Calculated properties

La2MgO4 (Cmce), electrons
functional: HSE06 + SOC
Seebeck coefficient at room temperature and a carrier concentration of 1e+18 cm⁻³: -486 uV/K
Seebeck coefficient at room temperature and a carrier concentration of 1e+19 cm⁻³: -290 uV/K
Seebeck coefficient at room temperature and a carrier concentration of 1e+20 cm⁻³: -114 uV/K
Seebeck coefficient at room temperature and a carrier concentration of 1e+21 cm⁻³: -26 uV/K

K2UPuSe4 (P2/m)
functional: DFT-HSE06
calculated direct band gap: 0.90 eV

amorphous Ge38As15Se24Te23
functional: r2SCAN with HSE06's shift
remark: a learned potential made the glass; this method failed a lab check: Tauc gap, between like materials
calculated Tauc gap: 0.679 eV

La2TiAu4O2 (I4/mmm)
functional: DFT-r2SCAN
decomposition energy (negative if stable): 73 meV per atom

cubic Fe<sub>2</sub>HfSn (Fm-3m)
functional: r2SCAN + SOC
orbital moment μ<sub>L</sub> of Fe for spins parallel to the c axis: 0.083 μ_B
μ<sub>orb</sub> of Fe (spins ∥ a): 0.053 μ_B

orthorhombic ordered Cd<sub>0.25</sub>Zn<sub>0.75</sub>S (Pmn2<sub>1</sub>), (120)-oriented surface
functional: r2SCAN+rVV10
surface energy γ: 0.61 J m-2

hexagonal ZrCrAs (P-62m)
functional: DFT-r2SCAN
mean atomic volume: 16.8 Å³ per atom

Ba3Rh2Zn4 (C2/m)
functional: DFT-r2SCAN
g(E<sub>F</sub>): 0.47 per eV per atom

amorphous Si26Ge25Te25Se24
functional: r2SCAN with HSE06's shift
remark: a learned potential made the glass
index of refraction (n) for 1550 nm light: 3.275

tetragonal CaV<sub>2</sub>O<sub>6</sub> (calcium metavanadate) (P4/nbm), temperature: 300
functional: Boltzmann equation in PET-MAD, on a structure that the potential relaxed and DFT didn't
κ<sub>C</sub>/(κ<sub>P</sub> + κ<sub>C</sub>) at room temperature (phonon BTE, ML potential): 28.15 %
4ph share of the total scattering rate of heat-carrying phonons at room temperature (phonon BTE with an ML potential): 16.0 %
MFP below which phonons contribute 50% of κ<sub>lat</sub> at room temperature (ML potential, BTE): 6.8 nm
lattice thermal conductivity along the a axis at room temperature from the Boltzmann transport equation with a machine learning interatomic potential: 1.63 W/m-K
MLIP-BTE κ<sub>l</sub> ∥ b at room temperature: 1.63 W/m-K
c-axis lattice thermal conductivity at room temperature from the Boltzmann transport equation with a machine-learned potential: 2.17 W/m-K

tetragonal CuZn<sub>2</sub>AlS<sub>4</sub> (I-42m), Dy substitutional on Cu, in the growth that favours it most
functional: r2SCAN with HSE06 band edges
remark: further charges may be stable
defect formation enthalpy with the Fermi energy at midgap: 3.00 eV

tetragonal Sr<sub>2</sub>Ir<sub>4</sub>AlSi<sub>3</sub> (P-4m2)
functional: DFT-r2SCAN
imaginary dielectric function ε<sub>2</sub> (interband only) at 3 eV: 13
imaginary dielectric function ε<sub>2</sub> (interband only) at 5 eV: 5.4

ZrTiCr2Ge2 (I4mm)
functional: PBEsol+DMFT at 600 K with a fixed double counting, paramagnetic
paramagnetic DMFT band gap: 0.0 eV
DMFT quasiparticle mass enhancement m*/m<sub>b</sub>: 2.37
coefficient of the T-linear electronic heat capacity per formula unit in DMFT: 44.5 mJ/(mol K²)
DMFT instantaneous local magnetic moment: 2.55 μ_B
long-time μ<sub>loc</sub> (DMFT): 1.53 μ_B

tetragonal UMn<sub>2</sub>Ge<sub>2</sub> (I4/mmm)
functional: DFT-r2SCAN
density of states at the Fermi level with spin-orbit coupling: 0.64 per eV per atom

hexagonal Hf<sub>2</sub>GaN (P6<sub>3</sub>/mmc)
functional: SCAN+rVV10
N(E) within ~0.2 eV of E<sub>F</sub>: 0.281 states/eV per atom

Ga<sub>0.75</sub>In<sub>0.25</sub>Se (P-6m2), disordered solid solution
functional: r2SCAN+rVV10
heat of mixing: 10.3 meV per atom
enthalpic interaction parameter: 0.110 eV per shared site
theoretical density: 5.15 g/cc
deviation from Vegard's law, (V − V<sub>Vegard</sub>)/V<sub>Vegard</sub>: 0.3 %

hexagonal CaPdIn (P-62m)
functional: DFT-r2SCAN
closest Pd–In contact distance: 2.81 angstrom
closest Ca–Pd contact distance: 3.07 angstrom

hexagonal BaCuP (P-6m2)
functional: DFT-HSE06
electronic dielectric constant: 9.69
refractive index n: 3.11
optical anisotropy Δn: 0.350
below-gap reflectance: 0.264
optical polarizability: 12.4 Å³ per formula unit

chalcopyrite silver gallium selenide (I-42d), vacant Ga site
functional: DFT-HSE06
remark: further charges may be stable
(2+/+) defect level above the top of the valence band: 0.17 eV
(2+/+) defect level below the bottom of the conduction band: 1.26 eV
(+/-) defect level above the top of the valence band: 0.49 eV
(+/-) defect level below the bottom of the conduction band: 0.95 eV
(-/2-) defect level above the top of the valence band: 0.51 eV
(-/2-) defect level below the bottom of the conduction band: 0.93 eV

triclinic C<sub>9</sub>H<sub>6</sub>FNO<sub>3</sub>Se (P-1)
functional: PBEsol+D3
orientationally averaged effective hole mass (harmonic average): 2.501 mₑ

rhombohedral Mg<sub>3</sub>TeO<sub>6</sub> (magnesium orthotellurate) (R-3), vacant O site, site 18f at 0.03 0.2 0.4, in the growth that favours it most
functional: r2SCAN with HSE06 band edges
remark: further charges may be stable
defect formation energy at the valence band maximum (q = +2): -2.89 eV
defect formation energy at the valence band maximum (q = +1): -0.59 eV
defect formation energy at the valence band maximum (q = 0): 1.99 eV

Tl₃Mg₂UTe₆ (C2/m)
functional: r2SCAN+rVV10
formation enthalpy: -0.72 eV per atom

orthorhombic OsOF<sub>5</sub> (osmium oxide pentafluoride) (Pnma)
functional: r2SCAN+rVV10
electron m* (∥ b): 10 mₑ
electron effective mass along c: 12 mₑ
electron effective mass along a: 16 mₑ

kesterite-type copper magnesium tin selenide
functional: DFT-r2SCAN
formation enthalpy: -0.62 eV per atom

monoclinic PbBiO<sub>2</sub>F (P2<sub>1</sub>/m), +1.5% uniaxial strain along [001]
functional: DFT-HSE06
calculated energy band gap: 3.28 eV

orthorhombic CaMgSn (Pnma)
functional: DFT-r2SCAN
F<sub>vib</sub>(50 K): 28 meV per atom
F<sub>vib</sub>(100 K): 23 meV per atom
F<sub>vib</sub>(200 K): 3 meV per atom
F<sub>vib</sub>(298 K): -29 meV per atom
F<sub>vib</sub>(600 K): -170 meV per atom
F<sub>vib</sub>(1000 K): -416 meV per atom

GdNi2Ga3 (P6/mmm)
functional: DFT-r2SCAN
resistivity–mean free path product along the worst axis: 13.8 ×10⁻¹⁶ Ω m²

tetragonal Al<sub>4</sub>SnSb<sub>2</sub>Se (I-42m), on the lattice of Ga4SnSb2Se
functional: SCAN+rVV10
orientationally averaged effective hole mass (harmonic average): 0.276 mₑ

monoclinic CrPd<sub>6</sub>Cu<sub>2</sub> (C2/m)
functional: DFT-r2SCAN
formation enthalpy: -0.10 eV per atom

HfNb3C2As2 (P3m1)
functional: DFT-r2SCAN
g(E<sub>F</sub>): 0.24 per eV per atom

monoclinic PtSnO<sub>4</sub> (P2/m)
functional: r2SCAN + SOC
r2SCAN-calculated gap including spin-orbit effects: 0.52 eV

cubic HoBe<sub>13</sub> (Fm-3c), neutral vacant Be site, site 8b at 0 0 0, Be-rich
functional: DFT-r2SCAN
unrelaxed E<sub>form</sub>: 1.02 eV